{"formula": "MgPd₅Se", "sg": "P4/mmm", "case": "lattice fixed to that of MgPd₅Te", "xc": "DFT (LDA)", "DOS within ~0.2 eV of E_F [states/eV per atom]": 0.321}
{"formula": "As₄W₃", "sg": "I4/mmm", "xc": "AM05", "DOS within ~0.2 eV of E_F [states/eV per atom]": 0.545}
{"formula": "Se₄TaTe₂Ti₂", "sg": "P3m1", "case": "(0001)-plane biaxial strain: -1%", "xc": "r²SCAN+D3(BJ)", "remark": "doubtful: the average over energy may be far from the value at the Fermi level itself, and can even change the other way", "DOS within ~0.2 eV of E_F [states/eV per atom]": 0.684}
{"formula": "MgNZr₃", "sg": "Pmmm", "case": "under uniaxial strain of -3.6% in the [100] direction", "xc": "DFT (r2SCAN)", "DOS within ~0.2 eV of E_F [states/eV per atom]": 0.619, "strain energy [meV per atom]": 16.06, "uniaxial stress (tension positive) [GPa]": -7.144}
{"formula": "LuNi₂Si₂", "sg": "I4/mmm", "case": "under uniaxial strain of -1% in the [100] direction", "xc": "DFT (PBEsol)", "DOS within ~0.2 eV of E_F [states/eV per atom]": 0.622, "strain energy [meV per atom]": 0.839, "uniaxial stress (tension positive) [GPa]": -1.845}
{"formula": "Ba₂BrSb", "sg": "P4/mmm", "xc": "SOGGA", "DOS within ~0.2 eV of E_F [states/eV per atom]": 0.146, "Voigt–Reuss–Hill shear modulus [GPa]": 16.01, "modulus of elasticity (Hill average) [GPa]": 40.48, "elastic stiffness c11 [GPa]": 45.16, "elastic stiffness c12 [GPa]": 27.89, "elastic stiffness c13 [GPa]": 5.52}
{"formula": "UPSe", "sg": "P4/nmm", "case": "+0.8% uniaxial strain along [001]", "xc": "DFT (PBEsol)", "DOS within ~0.2 eV of E_F [states/eV per atom]": 1.942, "spin polarization around the Fermi energy [%]": 80.36, "largest atomic spin magnetic moment [Bohr magnetons]": 1.830, "strain energy [meV per atom]": 0.294, "uniaxial stress (tension positive) [GPa]": 0.650, "observed": "unstrained UPSe (ZrSiS type, P4/nmm): ordered moment = 1.4 μB (for U)"}
{"formula": "Au₂Ga₂LaZn", "sg": "P3̄m1", "xc": "BEEF-vdW", "DOS within ~0.2 eV of E_F [states/eV per atom]": 0.483}